Computed values

Q: What does r²SCAN give for swedenborgite (NaBe4SbO7)?
A: The K/μ is 1.57, the longitudinal elastic wave velocity (vl) is 9.25 km/s, the speed of sound (transverse waves) is 5.43 km/s, the Debye-averaged speed of sound is 6.02 km/s, the TD is 871 K and the κph,min is 2.6 W/(m K).

Task: estimate the r²SCAN result for Ti4Ta2Nb2Mo (P-1, no. 2) (remark: metallic, and in good metals electrons carry most of the heat).
Answer: K/μ 3.19, longitudinal elastic wave velocity (vl) 4.98 km/s, speed of sound (transverse waves) 2.34 km/s, Debye-averaged speed of sound 2.64 km/s, TD 303 K and κph,min 0.80 W/(m K)